[r²SCAN] MnCoIrAl (space group F-43m): K_0 = 186 GPa
[r²SCAN] orthorhombic Ca4Cu3In (space group Pmm2): K_0 = 37 GPa
[GGA-PBEsol] monoclinic ordered In1.5Ga0.5NAs (space group Cm): K_0 = 88 GPa
[PET-OMat-S (machine-learned potential)] rhombohedral LaCoH6 (space group R-3m): K_0 = 68 GPa
[r²SCAN] rhombohedral V5Al2C3 (space group R-3m): K_0 = 199 GPa
[r²SCAN] orthorhombic GdNi (space group Cmcm): K_0 = 75 GPa
[PET-OMat-S (machine-learned potential)] trigonal CoNiCuAl2 (space group P3m1): K_0 = 136 GPa
[r²SCAN+rVV10] triclinic C8H11Cl2CuN2 (space group P-1): K_0 = 18 GPa
[r²SCAN+rVV10] orthorhombic Cd3Te2S (space group Imm2): K_0 = 48 GPa
[PET-OMat-S (machine-learned potential)] tetragonal Ti2TaCo (space group I4/mmm): K_0 = 151 GPa
[r²SCAN] La3Rh2B2P3 (space group I4/mmm): K_0 = 109 GPa
[r²SCAN] tetragonal Sc3Rh2In (space group P4/mmm): K_0 = 106 GPa
[r²SCAN] tetragonal IrPdGa2 (space group P4/mmm): K_0 = 191 GPa
[r²SCAN+rVV10] rhombohedral BaSrPtSi (space group R3m): K_0 = 22 GPa
[r²SCAN] monoclinic Sr2RhSn2 (space group C2/m): K_0 = 48 GPa
[PET-OMat-S (machine-learned potential)] trigonal HgZn2SeTe2 (space group P3m1): K_0 = 41 GPa
[r²SCAN] hexagonal SrLaPd4Sn2 (space group P-6m2): K_0 = 65 GPa
[r²SCAN+rVV10] triclinic dipotassium sodium citrate (C6H5K2NaO7) (space group P-1): K_0 = 31 GPa
[r²SCAN+rVV10] monoclinic TaMo2Te6 (space group C2/m): K_0 = 36 GPa
[r²SCAN+rVV10] Sc2Ta2W3Re2 (space group P-3m1): K_0 = 223 GPa
[r²SCAN+rVV10] NaSnSb (space group P63mc): K_0 = 27 GPa
[r²SCAN] rhombohedral ZnPtO3 (space group R-3): K_0 = 182 GPa
[r²SCAN] tetragonal iron distannide (FeSn2) (space group I4/mcm): K_0 = 82 GPa
[r²SCAN] monoclinic Na2Ge3P3 (space group C2/m): K_0 = 34 GPa
[MACE-MPA-0 (machine-learned potential)] trigonal ZrTi2Pt9 (space group P-3m1): K_0 = 244 GPa
[r²SCAN] monoclinic La6YIn2 (space group C2/m): K_0 = 34 GPa
[PET-MAD-S 1.6 (machine-learned potential)] RhCu3Al6 (space group P3m1): K_0 = 118 GPa
[r²SCAN+U] tetragonal Ba5Ho8Mn4O21 (space group I4/m): K_0 = 128 GPa
[PET-OMat-S (machine-learned potential)] tetragonal Cr8Ni (space group I4/mmm): K_0 = 210 GPa
[r²SCAN+rVV10] hexagonal LaPtSb (space group P63/mmc): K_0 = 99 GPa
[r²SCAN+U] Y2Mn2O7 (space group Fd-3m): K_0 = 205 GPa
[r²SCAN] rhombohedral YSc(BO3)2 (space group R-3): K_0 = 161 GPa